Simulation summary

Formula	Symmetry	Method	N 2p orbital occupancy per atom	Occupied N 2p band center relative to the valence band maximum [eV]	Cl 3p orbital occupancy per atom	Occupied Cl 3p band center relative to the valence band maximum [eV]
monoclinic SrPb(CN$_{2}$)Cl$_{2}$	Cm	r2SCAN	4.0	-3.23	5.7	-2.54